orthorhombic Na₄AgCl₅ (Immm)
functional: PBE
unit cell volume (20 atoms): 454.4 Å³

SnMgSSe (P-4m2)
functional: PET-OMAD-S (machine-learned potential)
unit-cell volume: 235.2 Å³
number of atoms in the cell: 8
volume per atom: 29.40 Å³

tetragonal CaTa₂Ru₃ (P4/mmm)
functional: r2SCAN
unit cell volume (6 atoms): 103.0 Å³

monoclinic CuPtAg₄ (C2/m)
functional: LDA
unit cell volume: 181.0 Å³
number of formula units Z: 2

orthorhombic TaPd₃ (Pmmn)
functional: PBEsol
volume of the conventional unit cell: 119.6 Å³
number of atoms in the cell: 8

triclinic RbGaH₃ (P1̄)
functional: r2SCAN
cell volume: 180.5 Å³
number of atoms in the cell: 10
volume per atom: 18.05 Å³

orthorhombic RuAsP (P2₁2₁2₁)
functional: r2SCAN
conventional cell volume (Z = 4): 188.3 Å³
volume per atom: 15.69 Å³

Pb4CdSe2Te3 (R3m)
functional: r2SCAN
unit cell volume (hexagonal axes, Z = 3): 937.1 Å³
volume per atom: 31.24 Å³